Computed values

formula & space group & method & result \\
\hline
orthorhombic WPtP & Pnma, #62 & PBEsol & unit cell volume (12 atoms) 172.1 Å³ \\
monoclinic LuNbO$_4$ & P2$_1$, #4 & SevenNet-l3i5 (machine-learned potential) & cell volume (12 atoms) 143.9 Å³ \\